Task: estimate the DFT-PBEsol result for wurtzite CdSe (at a pressure of 2 GPa).
Answer: softest optical mode frequency at q = 0 (negative if unstable) 24.72 cm⁻¹

Task: estimate the optB86b-vdW result for hexagonal WS2 in P6_3/mmc (+2.4% (0001) biaxial strain, out-of-plane dimension fixed).
Answer: softest optical mode frequency at q = 0 (negative if unstable) 22.61 cm⁻¹

Task: estimate the MACE-MPA-0 (machine-learned potential) result for Sr2BiNbO6 in P4/mmm.
Answer: softest optical mode frequency at q = 0 (negative if unstable) -174.9 cm⁻¹

Task: estimate the DFT-PBEsol result for O3-NaScO2 in R-3m (at 4 GPa) (remark: doubtful).
Answer: softest optical mode frequency at q = 0 (negative if unstable) 193.3 cm⁻¹, lattice thermal conductivity (κxx + κyy + κzz)/3 at room temperature 14.94 W/mK, lattice thermal conductivity perpendicular to the c axis at room temperature 18.32 W/mK, lattice thermal conductivity parallel to c (300 K) 8.197 W/mK and κl,avg (300 K, no isotope scattering) 14.95 W/mK

Q: What does DFT-r2SCAN give for tetragonal Mo2RhPt in P4mm?
A: The softest optical mode frequency at q = 0 (negative if unstable) is 74.28 cm⁻¹.

Task: estimate the PET-MAD-S 1.6 (machine-learned potential) result for AlB2-type HfB2 in P6/mmm (at a pressure of 10 GPa).
Answer: softest optical mode frequency at q = 0 (negative if unstable) 466.2 cm⁻¹

Task: estimate the DFT-PBEsol result for rhombohedral ZnSiN2 in R-3m.
Answer: softest optical mode frequency at q = 0 (negative if unstable) 96.41 cm⁻¹, orientationally averaged electronic relative permittivity εr,∞ 6.739, direction-averaged n(0) 2.596 and signed birefringence (nε − nω) 0.160
In the lab, ZnSiN2 (Pna21) shows a refractive index of 2.205 (film, at 676.4 nm, along c, TE max guided mode, assumed to be n_z).

Q: What does rVV10 give for trigonal Mo2SeTe3 in P3m1 ([0001] axis strained by +2%, remaining dimensions unchanged)?
A: The softest optical mode frequency at q = 0 (negative if unstable) is 19.57 cm⁻¹.

Q: What does DFT-PBEsol give for O3-NaRhO2 (under biaxial strain of -1.5% in the (0001) plane)?
A: The softest optical mode frequency at q = 0 (negative if unstable) is 179.2 cm⁻¹, the lattice thermal conductivity (κxx + κyy + κzz)/3 at room temperature is 38.22 W/mK, the lattice thermal conductivity perpendicular to the c axis at room temperature is 52.97 W/mK, the lattice thermal conductivity parallel to c (300 K) is 8.732 W/mK and the κl,avg (300 K, no isotope scattering) is 38.27 W/mK.

Q: What does DFT-PBEsol give for hexagonal HfVNb2N4 in P-6m2?
A: The softest optical mode frequency at q = 0 (negative if unstable) is 110.6 cm⁻¹, the phonon-limited basal-plane resistivity at room temperature is 21.05 μΩ cm, the phonon-limited electrical resistivity ρc at room temperature is 182.8 μΩ cm, the λe-ph is 0.213 and the electronic mean free path at room temperature is 8.398 nm.

Task: estimate the GFN1-xTB (tight binding) result for α-Ti in P6_3/mmc (at a pressure of 9 GPa).
Answer: softest optical mode frequency at q = 0 (negative if unstable) 156.5 cm⁻¹

Q: What does DFT-PBEsol give for rhombohedral AlBN2 in R3m?
A: The softest optical mode frequency at q = 0 (negative if unstable) is 300.7 cm⁻¹, the lattice thermal conductivity (κxx + κyy + κzz)/3 at room temperature is 32.17 W/mK, the lattice thermal conductivity perpendicular to the c axis at room temperature is 28.52 W/mK and the κl,avg (300 K, no isotope scattering) is 32.55 W/mK.

Q: What does DFT-PBEsol give for trigonal InAlN2 in P3m1?
A: The softest optical mode frequency at q = 0 (negative if unstable) is 142.6 cm⁻¹, the lattice thermal conductivity (κxx + κyy + κzz)/3 at room temperature is 87.80 W/mK, the lattice thermal conductivity perpendicular to the c axis at room temperature is 95.36 W/mK, the lattice thermal conductivity parallel to c (300 K) is 72.68 W/mK and the κl,avg (300 K, no isotope scattering) is 88.71 W/mK.

Task: estimate the MEAM (force field) result for γ-TiAl in P4/mmm (+3% (001) biaxial strain, out-of-plane dimension fixed).
Answer: softest optical mode frequency at q = 0 (negative if unstable) 214.8 cm⁻¹

Q: What does DFT-r2SCAN give for Ti2NbAl5 in P4/mmm?
A: The softest optical mode frequency at q = 0 (negative if unstable) is 139.3 cm⁻¹.

Q: What does DFT-PBE give for C11b TaNi2?
A: The softest optical mode frequency at q = 0 (negative if unstable) is 170.3 cm⁻¹.

Q: What does MACE-MPA-0 (machine-learned potential) give for rhombohedral ScInN2 in R-3m?
A: The softest optical mode frequency at q = 0 (negative if unstable) is 93.13 cm⁻¹.

Task: estimate the DFT-PBEsol result for trigonal WMoCAl in P3m1.
Answer: softest optical mode frequency at q = 0 (negative if unstable) 161.0 cm⁻¹, phonon-limited basal-plane resistivity at room temperature 24.47 μΩ cm, phonon-limited electrical resistivity ρc at room temperature 78.55 μΩ cm, λe-ph 0.566 and electronic mean free path at room temperature 4.622 nm

Q: What does DFT-PBEsol give for tetragonal Mo3Ag in P4/mmm?
A: The softest optical mode frequency at q = 0 (negative if unstable) is 70.19 cm⁻¹.

Task: estimate the PET-OMAD-S (machine-learned potential) result for rhombohedral SrSi2 in R-3m.
Answer: softest optical mode frequency at q = 0 (negative if unstable) 130.3 cm⁻¹

Q: What does PET-OMat-S (machine-learned potential) give for tetragonal TaW2N3 in I4/mmm?
A: The softest optical mode frequency at q = 0 (negative if unstable) is -69.65 cm⁻¹.

Task: estimate the EAM (force field) result for L11 PtCu.
Answer: softest optical mode frequency at q = 0 (negative if unstable) 93.21 cm⁻¹

Q: What does DFT-PBEsol give for tetragonal CaSrO4 in I422 ([001] axis strained by +3%, remaining dimensions unchanged)?
A: The softest optical mode frequency at q = 0 (negative if unstable) is 144.9 cm⁻¹.

Task: estimate the DFT-r2SCAN result for cubic WV2 in Fd-3m.
Answer: softest optical mode frequency at q = 0 (negative if unstable) 151.8 cm⁻¹, λe-ph 0.316 and electronic mean free path at room temperature 9.376 nm

Q: What does DFT-r2SCAN give for trigonal TiW3Al2C2 in P3m1?
A: The softest optical mode frequency at q = 0 (negative if unstable) is 65.50 cm⁻¹.

Task: estimate the DFT-PBEsol result for trigonal BaMg2Bi2 in P-3m1.
Answer: softest optical mode frequency at q = 0 (negative if unstable) 50.67 cm⁻¹, lattice thermal conductivity (κxx + κyy + κzz)/3 at room temperature 5.397 W/mK, lattice thermal conductivity perpendicular to the c axis at room temperature 5.553 W/mK, lattice thermal conductivity parallel to c (300 K) 5.083 W/mK and κl,avg (300 K, no isotope scattering) 5.445 W/mK

Q: What does DFT-PBEsol give for tetragonal BPS4 in I-4?
A: The softest optical mode frequency at q = 0 (negative if unstable) is 133.2 cm⁻¹, the orientationally averaged electronic relative permittivity εr,∞ is 6.615, the lattice thermal conductivity (κxx + κyy + κzz)/3 at room temperature is 16.34 W/mK, the lattice thermal conductivity perpendicular to the c axis at room temperature is 14.98 W/mK, the lattice thermal conductivity parallel to c (300 K) is 19.06 W/mK and the κl,avg (300 K, no isotope scattering) is 16.62 W/mK.

Q: What does DFT-PBEsol give for tetragonal Ga2AlP2Sb in I-4m2?
A: The softest optical mode frequency at q = 0 (negative if unstable) is 64.73 cm⁻¹, the lattice thermal conductivity (κxx + κyy + κzz)/3 at room temperature is 17.20 W/mK, the lattice thermal conductivity perpendicular to the c axis at room temperature is 20.89 W/mK and the κl,avg (300 K, no isotope scattering) is 17.49 W/mK.

Q: What does DFT (LDA) give for cubic LiHgP in F-43m?
A: The softest optical mode frequency at q = 0 (negative if unstable) is 169.2 cm⁻¹.

Q: What does MEAM (force field) give for orthorhombic MnCo3 in Pmmm?
A: The softest optical mode frequency at q = 0 (negative if unstable) is 131.7 cm⁻¹.

Q: What does PET-MAD-S 1.6 (machine-learned potential) give for rhombohedral K4ZnAs2 in R-3m (under biaxial strain of -1% in the (0001) plane)?
A: The softest optical mode frequency at q = 0 (negative if unstable) is 42.14 cm⁻¹, the lattice thermal conductivity (κxx + κyy + κzz)/3 at room temperature is 1.226 W/mK, the lattice thermal conductivity perpendicular to the c axis at room temperature is 1.316 W/mK, the lattice thermal conductivity parallel to c (300 K) is 1.045 W/mK and the κl,avg (300 K, no isotope scattering) is 1.230 W/mK.

Q: What does PET-MAD-S 1.6 (machine-learned potential) give for tetragonal Ti4CN2 in I4/mmm?
A: The softest optical mode frequency at q = 0 (negative if unstable) is 233.9 cm⁻¹.